DFT results

compound, space group, system, experimental value, method, remark, E_form [eV/atom]
WMoSe2S2, #187, -, -, r2SCAN+rVV10, -, -0.8
BiCu3SnS4, #8, -, -, r2SCAN+rVV10, -, -0.4
MnCoNiIn, F-43m, -, -, DFT (LDA), -, 0.1
Mg5Sc2O8, #139, -, -, DFT-r2SCAN, -, -3.1
Ba3PbBi6Se13, #11, -, -, r2SCAN+rVV10, -, -1.0
K4CdAsP, #160, -, -, PET-OMat-S (machine-learned potential), -, -0.4
Sr3GeO5, P-43m, -, -, DFT-r2SCAN, -, -2.7
Mn3Fe, #123, -, -, DFT-r2SCAN, -, 0.0
MgHg3O4, #139, -, -, LAK, doubtful: it includes the strain energy of another functional's geometry, -0.8
Pd6Ag5Bi, Cmmm, -, -, DFT-PBEsol, -, -0.1
Se2O, #5, -, -, MACE-MPA-0+D3(BJ) (machine-learned potential), -, -0.2
C21N, P-1, -, -, r2SCAN+rVV10, -, 0.0
Mg3Au2Zn9, Immm, -, -, DFT-r2SCAN, -, -0.1
ZnBr2, #142, -, formation enthalpy -328.7 kJ/mol (298 K), optB86b-vdW, -, -0.9
CeCuO3, #167, -, -, DFT-PBEsol, -, -2.2
Ni0.75Ge0.25O, #225, random alloy, -, r2SCAN+U, "The cell didn't keep the structure that is given, since its atoms moved up to 1.4 Å from their sites and it was strained by 12%, so its values are those of a distorted form", -1.1
La2HfZrPt2, #72, -, -, DFT-PBEsol, -, -0.8
NiAgIr3, #8, -, -, DFT-PBEsol, -, 0.2
In4AlP2Sb3, #44, -, -, DFT-r2SCAN, -, -0.3
Ba4Ru3O10, #64, -, -, BLYP, -, -2.0
In3Ga2P5, #44, -, -, DFT-r2SCAN, -, -0.4
Hf2TiRu3Fe3Si3, #44, -, -, SevenNet-0 (machine-learned potential), -, -0.7
Ca2Mg3Ga2, C2/m, -, -, DFT-r2SCAN, -, -0.3
LuZrTaO6, #102, -, -, r2SCAN+rVV10, -, -3.6